DFT results

Task: estimate the DFT (r2SCAN) result for CaP2N4 (space group Cc).
Answer: lattice vibrational entropy at 50 K 3.5 J/(mol K), lattice vibrational entropy at 100 K 17.5 J/(mol K), lattice vibrational entropy at 200 K 53.2 J/(mol K), lattice vibrational entropy at 298 K 88.2 J/(mol K), lattice vibrational entropy at 600 K 176.4 J/(mol K) and lattice vibrational entropy at 1000 K 256.2 J/(mol K)

Task: estimate the a learned potential, harmonic, at constant volume, without any electrons' part, on a structure that the potential relaxed and DFT didn't result for CoSnNb2O8 (space group Pmna, No. 53).
Answer: MLIP harmonic CV(298 K) 223 J/(mol K)

Task: estimate the DFT (r2SCAN) result for α-Y2TiO5.
Answer: mean atomic volume Vat (T = 300 K) 13.53 Å^3/atom, density at 300 K 4.69 g/cm3, bulk modulus without zero-point or thermal effects 147 GPa, K(T = 0 K) 143 GPa, K(T = 300 K) 141 GPa and isobaric heat capacity at 300 K 155.2 J/(mol K)

Task: estimate the r2SCAN+rVV10 result for In2GaTe4 (space group I-42m).
Answer: E above hull 100 meV/atom, cohesive energy 2.94 eV/atom, total DOS at the Fermi energy 0.34 per eV per atom, unrenormalised electronic heat capacity coefficient 5.60 mJ/(mol K²), ρ 5.56 g/cm3 and heat of formation with spin-orbit effects included -0.315 eV/atom

Q: What does DFT (r2SCAN) give for MgNi3Sn3 (space group R-3, No. 148)?
A: The E above hull is 78 meV/atom, the cohesive energy is 3.80 eV/atom, the total DOS at the Fermi energy is 0.32 per eV per atom, the unrenormalised electronic heat capacity coefficient is 5.32 mJ/(mol K²), the ρ is 7.36 g/cm3 and the heat of formation with spin-orbit effects included is -0.157 eV/atom.

Q: What does DFT (r2SCAN) give for FeRh3 (space group Cmmm, No. 65)?
A: The E above hull is 26 meV/atom, the cohesive energy is 5.34 eV/atom, the total DOS at the Fermi energy is 0.93 per eV per atom, the unrenormalised electronic heat capacity coefficient is 8.80 mJ/(mol K²) and the ρ is 11.25 g/cm3.

Q: What does r2SCAN+U give for YVF7 (space group P2_1/c, No. 14)?
A: The lattice vibrational entropy at 50 K is 14.4 J/(mol K), the lattice vibrational entropy at 100 K is 54.9 J/(mol K), the lattice vibrational entropy at 200 K is 140.4 J/(mol K), the lattice vibrational entropy at 298 K is 208.8 J/(mol K), the lattice vibrational entropy at 600 K is 350.1 J/(mol K) and the lattice vibrational entropy at 1000 K is 460.8 J/(mol K).

Q: What does DFT (r2SCAN) give for Ni3ZnAl2 (space group P4/mmm)?
A: The E above hull is 0.0 meV/atom, the cohesive energy is 4.31 eV/atom, the total DOS at the Fermi energy is 0.45 per eV per atom, the unrenormalised electronic heat capacity coefficient is 6.36 mJ/(mol K²) and the ρ is 7.00 g/cm3.

Q: What does PBEsol+DMFT give for Ta4VFe (space group C2/m, No. 12)?
A: The electronic heat capacity coefficient is 15.036 mJ/(mol K²).

Task: estimate the DFT (r2SCAN) result for Sc6Si2C (space group Fm-3m).
Answer: E above hull 107 meV/atom, cohesive energy 5.13 eV/atom, total DOS at the Fermi energy 0.86 per eV per atom, unrenormalised electronic heat capacity coefficient 18.27 mJ/(mol K²) and ρ 3.34 g/cm3

Task: estimate the DFT (r2SCAN) result for La3RhAg (space group P-1).
Answer: E above hull 39 meV/atom, cohesive energy 4.46 eV/atom, total DOS at the Fermi energy 0.94 per eV per atom, unrenormalised electronic heat capacity coefficient 11.05 mJ/(mol K²) and ρ 7.12 g/cm3

Q: What does DFT (r2SCAN) give for Ti2SnP (space group R3m, No. 160)?
A: The E above hull is 85 meV/atom, the cohesive energy is 4.82 eV/atom, the total DOS at the Fermi energy is 0.67 per eV per atom, the unrenormalised electronic heat capacity coefficient is 6.36 mJ/(mol K²), the ρ is 5.66 g/cm3 and the heat of formation with spin-orbit effects included is -0.812 eV/atom.

Q: What does DFT (r2SCAN) give for La2Rh2Bi (space group P4/mbm, No. 127)?
A: The E above hull is 135 meV/atom, the cohesive energy is 5.03 eV/atom, the total DOS at the Fermi energy is 0.55 per eV per atom, the unrenormalised electronic heat capacity coefficient is 6.50 mJ/(mol K²), the ρ is 9.62 g/cm3 and the heat of formation with spin-orbit effects included is -0.812 eV/atom.

Task: estimate the PBEsol+DMFT at 600 K with a fixed double counting result for Ni11S24 (space group P2/m, No. 10) (double counting: fixed, kelvin: 600).
Answer: magnetic-ion character at the poorer band edge in DMFT, set to 0 if gapless or if a wide band determines the gap 0.00 % and electronic heat capacity coefficient by DMFT 102 mJ/(mol K²)

Q: What does DFT (r2SCAN) give for CrB-type NbB (space group Cmcm, No. 63)?
A: The EPC constant λ is 0.25, the partial λ of the lowest three phonon branches relative to λ_tot is 35 %, the Tc is 0.00 K, the superconducting critical temperature Tc (anisotropic calculation) is 0.00 K, the electronic specific heat coefficient γ including electron-phonon enhancement is 1.3 mJ/(K² mol of formula units) and the Fermi-level density of states g(EF) summed over spin is 0.23 per eV per atom.
Experiment gives it a superconducting temperature of 8.25 K (B_f, low-temperature modification) and a Sommerfeld coefficient of 1.55 mJ/(mol K²).

Task: estimate the DFT (r2SCAN) result for Co3Ga2Ge (space group Cmmm, No. 65).
Answer: molar heat capacity at constant volume at 50 K 30.6 J/(mol K), molar heat capacity at constant volume at 100 K 88.2 J/(mol K), molar heat capacity at constant volume at 200 K 129.0 J/(mol K), molar heat capacity at constant volume at 298 K 139.8 J/(mol K), molar heat capacity at constant volume at 600 K 147.0 J/(mol K) and molar heat capacity at constant volume at 1000 K 148.8 J/(mol K)

Q: What does r2SCAN, harmonic, at constant volume give for Sc6OsSb2 (space group P-62m, No. 189) (element: Os)?
A: The Cv (r2SCAN, harmonic, T = 298 K) is 213.3 J/(mol K).

Task: estimate the DFT (r2SCAN) result for V15Au (space group Pmmm, No. 47).
Answer: E above hull 14 meV/atom, cohesive energy 4.62 eV/atom, total DOS at the Fermi energy 1.08 per eV per atom, unrenormalised electronic heat capacity coefficient 40.6 mJ/(mol K²), ρ 7.32 g/cm3 and heat of formation with spin-orbit effects included -0.034 eV/atom

Task: estimate the DFT (r2SCAN) result for TlBa4Bi3O12 (space group C2/m, No. 12).
Answer: E above hull 0.0 meV/atom, cohesive energy 4.49 eV/atom, total DOS at the Fermi energy 0.08 per eV per atom, unrenormalised electronic heat capacity coefficient 3.8 mJ/(mol K²), ρ 8.06 g/cm3 and heat of formation with spin-orbit effects included -1.860 eV/atom

Q: What does DFT (r2SCAN) give for Cu2HgSnSe2S2 (space group C2, No. 5)?
A: The molar heat capacity at constant volume at 50 K is 77.6 J/(mol K), the molar heat capacity at constant volume at 100 K is 133.6 J/(mol K), the molar heat capacity at constant volume at 200 K is 176.0 J/(mol K), the molar heat capacity at constant volume at 298 K is 188.0 J/(mol K), the molar heat capacity at constant volume at 600 K is 196.8 J/(mol K) and the molar heat capacity at constant volume at 1000 K is 198.4 J/(mol K).

Q: What does DFT (r2SCAN) give for InNb6Te8 (space group P-6, No. 174)?
A: The E above hull is 23 meV/atom, the cohesive energy is 4.45 eV/atom, the total DOS at the Fermi energy is 0.34 per eV per atom, the unrenormalised electronic heat capacity coefficient is 12.0 mJ/(mol K²), the ρ is 7.56 g/cm3 and the heat of formation with spin-orbit effects included is -0.498 eV/atom.

Q: What does DFT (r2SCAN) give for NiAl3 with Au on 1 of 8 Ni sites and Ga on 7 of 24 Al sites (remark: it fails the test of stability)?
A: The volume change relative to the constituent elements is -4.49 %, the formation energy relative to the pure elements is -0.3378 eV/atom and the formation energy relative to competing phases is 0.0628 eV/atom.

Q: What does DFT (r2SCAN) give for Zr4Ti2Ga3C3 (space group C2/c, No. 15)?
A: The E above hull is 38 meV/atom, the cohesive energy is 6.12 eV/atom, the total DOS at the Fermi energy is 0.42 per eV per atom, the unrenormalised electronic heat capacity coefficient is 11.9 mJ/(mol K²) and the ρ is 6.22 g/cm3.

Task: estimate the DFT (r2SCAN) result for Mg2Au2SbAs (space group Pm, No. 6).
Answer: E above hull 30 meV/atom, cohesive energy 3.07 eV/atom, total DOS at the Fermi energy 0.12 per eV per atom, unrenormalised electronic heat capacity coefficient 1.74 mJ/(mol K²), ρ 8.27 g/cm3 and heat of formation with spin-orbit effects included -0.473 eV/atom